Within DFT-r2SCAN, Heusler Co2NbAl in Fm-3m is found to have a unit cell volume of 209.1 Å³ and a number of formula units Z of 4.

TiTa in Imma, orthorhombic was studied in DFT-PBEsol, where its volume of the unit cell (8 atoms) equals 136.1 Å³ and its volume per atom equals 17.01 Å³.

Within DFT-PBEsol, Ca2Pd2Li in Immm, orthorhombic is found to have a unit cell volume of 208.5 Å³ and a number of formula units Z of 2.

Ti2CdSi in Pmmm, orthorhombic was studied in DFT-PBE, where its cell volume (Z = 1) equals 66.76 Å³.

Within BEEF-vdW, WMo2STe2Se3 in Cm, monoclinic is found to have a cell volume V (Z = 2) of 425.2 Å³ and a volume per atom of 23.62 Å³.

CoNi2Cu2 in R-3m, rhombohedral was studied in EAM (force field), where its conventional cell volume (hexagonal axes) equals 169.8 Å³ and its number of atoms in the cell equals 15.

Within rVV10, ZrMoSe2Te2 in P2/m, monoclinic is found to have a volume of the conventional unit cell (6 atoms) of 155.1 Å³.

K2InScS4 in P-3m1, trigonal was studied in DFT-r2SCAN, where its unit cell volume (8 atoms) equals 188.0 Å³.

Within DFT-r2SCAN, Y5CuIn4 in P4/mmm, tetragonal is found to have a volume of the unit cell of 253.2 Å³ and a number of atoms in the cell of 10.

Ti2CdAu in P21/m was studied in PET-OMat-S (machine-learned potential), where its unit-cell volume equals 288.6 Å³, its number of atoms in the cell equals 16 and its volume per atom equals 18.04 Å³.

Within PBE0, rocksalt MnO is found to have a volume of the conventional unit cell (8 atoms) of 86.88 Å³.

Within r2SCAN+rVV10, BaSrPtSi in R3m is found to have a unit-cell volume (hexagonal axes) of 408.5 Å³, a number of atoms in the cell of 12 and a volume per atom of 34.04 Å³.